Q: What does BLYP give for FeIr3PtNi3 (space group P-4m2) (remark: another spin order may be lower)?
A: The magnetic moment per formula unit is 3.90 μB.

Task: estimate the r2SCAN result for Cs8Au3 (space group Pm-3m).
Answer: magnetic moment per formula unit 2.40 μB

Q: What does PBEsol give for TlPo (space group No. 225)?
A: The magnetic moment per formula unit is 0.00 μB.

Q: What does r2SCAN give for BiLuS₃ (space group No. 161)?
A: The magnetic moment per formula unit is 0.00 μB.

Q: What does r2SCAN give for thiospinel Zr₂CuS₄?
A: The magnetic moment per formula unit is 0.00 μB.

Task: estimate the r2SCAN result for Hg2Al2S5 (space group C2).
Answer: magnetic moment per formula unit 0.00 μB

Q: What does r²SCAN+U give for CrAlFeO₄ (space group No. 15)?
A: The magnetic moment per formula unit is 1.00 μB.

Q: What does r2SCAN give for SnZnNa₂ (space group No. 1)?
A: The magnetic moment per formula unit is 0.00 μB.

Task: estimate the PBEsol result for AgCo (space group No. 99) (remark: another spin order may be lower).
Answer: magnetic moment per formula unit 1.60 μB

Q: What does r²SCAN+rVV10 give for Mg₂LuS₃ (space group No. 164)?
A: The magnetic moment per formula unit is 0.00 μB.

Q: What does r2SCAN give for GGG (Ga₅Gd₃O₁₂)?
A: The magnetic moment per formula unit is 0.00 μB.

Q: What does r2SCAN give for UAsTe (space group No. 139) (remark: the magnetic order is undecided)?
A: The magnetic moment per formula unit is 2.41 μB.